r2SCAN run on Mg3CuIn (space group C2/m) finished: field gradient Vzz (Cu) = 1.38 ×10²¹ V/m², field gradient's asymmetry (Cu) = 0.89, quadrupole coupling size (Cu) = 7.32 MHz, highest NQR line (Cu) = 4.11 MHz, field gradient Vzz (In) = -2.70 ×10²¹ V/m², field gradient's asymmetry (In) = 0.57
r²SCAN+rVV10 run on CdZnAs₄ (space group No. 22), temperature: 300 finished: lattice thermal conductivity along c at 300 K by the Boltzmann equation in r2SCAN = 4.85 W/(m K)
HSE06 run on HfOsCoGa (space group F-43m) finished: lowest optical phonon at the zone centre (negative if imaginary) = 185.4 cm⁻¹
r2SCAN run on Cu₄AuZn₈ (space group No. 139) finished: shear modulus = 52.1 GPa, Young's modulus = 135 GPa, Poisson ratio = 0.30, density = 9.11 g/cm³, hydrostatic bulk modulus = 111 GPa, universal anisotropy index = 0.37
r2SCAN run on Pd₈AgAs₂ (space group No. 8) finished: mean Bader charge (Pd) = -0.08 e, mean Bader charge (Ag) = 0.13 e, mean Bader charge (As) = 0.25 e
r2SCAN run on ScAg3 (space group Pmmn) finished: elastic constant (C44) = 38.2 GPa, elastic constant (C55) = 30.0 GPa, elastic constant (C66) = 27.4 GPa
HSE06 with spin–orbit coupling run on MgNb₄O₁₀ (space group No. 1) finished: undoped conductivity over relaxation time (best conducting, 600 K) = 0.00012 ×10¹⁸ per Ω m s, undoped conductivity over relaxation time (best conducting, 900 K) = 0.010 ×10¹⁸ per Ω m s, undoped conductivity over relaxation time (second, 600 K) = 0.00010 ×10¹⁸ per Ω m s, undoped conductivity over relaxation time (second, 900 K) = 0.010 ×10¹⁸ per Ω m s, undoped conductivity over relaxation time (third, 600 K) = 1.3e-05 ×10¹⁸ per Ω m s, undoped conductivity over relaxation time (third, 900 K) = 0.0011 ×10¹⁸ per Ω m s
r2SCAN run on PbMgS2 (space group R-3m) finished: volume = 22.1 Å³ per atom
r²SCAN+rVV10 run on NaAgSbBr6 (space group P312), 121Sb Mössbauer spectrum finished: isomer shift against InSb (Sb) = -4.83 mm/s, quadrupole coupling (Sb) = -0.17 mm/s, field gradient Vzz (Sb) = 0.38 ×10²¹ V/m², field gradient's asymmetry (Sb) = 0.00
r2SCAN run on Fe4Rh3Pd (space group P4/mmm) finished: magnetisation = 1.78 T, spin polarisation at Fermi level = -78 %
r²SCAN with spin–orbit coupling run on Ba3Si2As4 (space group C2/c) (remark: The undoped crystal's own electrons and holes change the coefficient by 10 μV/K or more up to 10¹⁹ per cm³ at 900 K, and the second set's often at heavier doping and lower temperature too. Those values hang on the gap, and on giving electrons and holes the same relaxation time. r2SCAN usually makes a gap too narrow. HSE06 gives these bands a gap of 1.32 eV) finished: undoped Seebeck coefficient (600 K) = -608 μV/K, undoped Seebeck coefficient (900 K) = -460 μV/K
r2SCAN run on CaB₄S₇ (space group No. 31), at 600 kelvin finished: frequency below which heat is carried in 100 nm grains (50%) = 230 cm-1, frequency below which heat is carried in 100 nm grains (90%) = 373 cm-1
r2SCAN run on Ca₃RhC₄ (space group No. 12) finished: density = 3.51 g/cm³, energy above competing phases = 24 meV/atom, cohesive energy = 5.56 eV/atom, states at Fermi level = 0.20 per eV per atom
r2SCAN run on Cs2Pt(CN)4Cl2 (space group C2/c) finished: quadrupole coupling size (Cl) = 62.4 MHz, highest NQR line (Cl) = 31.2 MHz
r²SCAN+rVV10 with HSE06 band edges run on Sb₂TeSe₂ (space group No. 160), N-on-Te substitution, growth conditions most conducive to defect formation finished: formation energy with Fermi level in mid gap = 2.52 eV
r2SCAN run on MgZnSeS (space group No. 156) finished: elastic constant (C11) = 92.1 GPa, elastic constant (C12) = 45.7 GPa, elastic constant (C13) = 39.0 GPa, elastic constant (C33) = 114 GPa, elastic constant (C44) = 19.5 GPa, elastic constant (C14) = -0.2 GPa